First-principles data

- B1 lutetium nitride: DFT (r2SCAN) unit cell volume 106.3 Å³, number of atoms in the cell 8, volume per atom 13.29 Å³
- Ba<sub>4</sub>AgZn (P4/mmm, #123): PET-OMat-S (machine-learned potential) unit cell volume (Z = 1) 265.0 Å³, volume per atom 44.16 Å³
- ditungsten carbide (W<sub>2</sub>C) (Pnnm, #58): DFT (PBEsol) unit cell volume 73.74 Å³, number of atoms in the cell 6
- Sc4AsTe4 (C2/m): r2SCAN+rVV10 unit cell volume (18 atoms) 470.2 Å³